Simulation summary

r2SCAN gives Ba₂TaN₃ in #15 (at T = 300 K) an ω at 50% κ_ph accumulation of 40 cm^-1 and an ω at 90% κ_ph accumulation of 294 cm^-1.
r2SCAN predicts that LiNbO3-type MgTiO₃ (at T = 300 K) has an ω at 50% κ_ph accumulation of 114 cm^-1 and an ω at 90% κ_ph accumulation of 273 cm^-1.
r2SCAN predicts that Sc₂S₃ in #15 (at T = 300 K) has an ω at 50% κ_ph accumulation of 61 cm^-1 and an ω at 90% κ_ph accumulation of 170 cm^-1.
r2SCAN gives Ca₃GeO₄Cl₂ in #62 (at T = 300 K) an ω at 50% κ_ph accumulation of 55 cm^-1 and an ω at 90% κ_ph accumulation of 263 cm^-1.
r2SCAN gives MnRhTiSe₄ in #8 (at T = 300 K) an ω at 50% κ_ph accumulation of 48 cm^-1 and an ω at 90% κ_ph accumulation of 113 cm^-1.
r2SCAN predicts that TiAuAl in #216 (at T = 600 K) has an ω at 50% κ_ph accumulation of 61 cm^-1 and an ω at 90% κ_ph accumulation of 214 cm^-1.
r2SCAN predicts that K₂PdF₆ in #164 (at T = 300 K) has an ω at 50% κ_ph accumulation of 54 cm^-1 and an ω at 90% κ_ph accumulation of 226 cm^-1.
r2SCAN predicts that Ba₃MgGeN₄ in #52 (at T = 300 K) has an ω at 50% κ_ph accumulation of 40 cm^-1 and an ω at 90% κ_ph accumulation of 300 cm^-1.
r2SCAN gives CsCu₃O₂ in #164 (at T = 300 K) an ω at 50% κ_ph accumulation of 57 cm^-1 and an ω at 90% κ_ph accumulation of 174 cm^-1.
r2SCAN predicts that VSe in #194 (at T = 300 K) has an ω at 50% κ_ph accumulation of 109 cm^-1 and an ω at 90% κ_ph accumulation of 175 cm^-1.
r2SCAN predicts that Mn₂Ga₅ in #127 (at T = 600 K) has an ω at 50% κ_ph accumulation of 98 cm^-1 and an ω at 90% κ_ph accumulation of 172 cm^-1.
r²SCAN+rVV10 gives MnGa₂TeSe₃ in #1 (at T = 600 K) an ω at 50% κ_ph accumulation of 34 cm^-1 and an ω at 90% κ_ph accumulation of 69 cm^-1.
r2SCAN gives CaSi2O5 in P-1 (at 300 K) an ω at 50% κ_ph accumulation of 92 cm^-1 and an ω at 90% κ_ph accumulation of 290 cm^-1.
r2SCAN predicts that double perovskite Ba₂ErRuO₆ (at T = 300 K) has an ω at 50% κ_ph accumulation of 82 cm^-1 and an ω at 90% κ_ph accumulation of 178 cm^-1.
r2SCAN predicts that LaMgB3O7 in Cmme (at 600 K) has an ω at 50% κ_ph accumulation of 143 cm^-1 and an ω at 90% κ_ph accumulation of 681 cm^-1.
r²SCAN+rVV10 predicts that Cr₂SeS₃ in #156 (at T = 600 K) has an ω at 50% κ_ph accumulation of 90 cm^-1 and an ω at 90% κ_ph accumulation of 171 cm^-1.
r2SCAN predicts that Co₂B in #140 (at T = 300 K) has an ω at 50% κ_ph accumulation of 109 cm^-1 and an ω at 90% κ_ph accumulation of 233 cm^-1.
r2SCAN predicts that SrGa4O7 in C2/c (at 600 K) has an ω at 50% κ_ph accumulation of 53 cm^-1 and an ω at 90% κ_ph accumulation of 201 cm^-1.
r2SCAN gives Zn₃(BO₃)(PO₄) in #8 (at T = 300 K) an ω at 50% κ_ph accumulation of 52 cm^-1 and an ω at 90% κ_ph accumulation of 174 cm^-1.
r²SCAN+rVV10 predicts that Ga2S3 in Cm (at 600 K) has an ω at 50% κ_ph accumulation of 45 cm^-1 and an ω at 90% κ_ph accumulation of 118 cm^-1.
r2SCAN gives beta-CaB₄O₇ (at T = 300 K) an ω at 50% κ_ph accumulation of 137 cm^-1 and an ω at 90% κ_ph accumulation of 562 cm^-1.
r2SCAN predicts that MoSI in #216 (at T = 300 K) has an ω at 50% κ_ph accumulation of 49 cm^-1 and an ω at 90% κ_ph accumulation of 85 cm^-1.
r²SCAN+rVV10 predicts that Sr₃P₂ in #122 (at T = 300 K) has an ω at 50% κ_ph accumulation of 34 cm^-1 and an ω at 90% κ_ph accumulation of 68 cm^-1.
r2SCAN predicts that Ca₂Pt₃O₈ in #166 (at T = 300 K) has an ω at 50% κ_ph accumulation of 66 cm^-1 and an ω at 90% κ_ph accumulation of 162 cm^-1.